First-principles data

Cd2Zn3SSe4 in R3m; r2SCAN meta-GGA; volume of the unit cell (hexagonal axes) 733.0 Å³; number of formula units Z 3
TiNb₈ in C2/m, monoclinic; DFT (PBEsol); volume of the unit cell (Z = 2) 312.1 Å³; volume per atom 17.34 Å³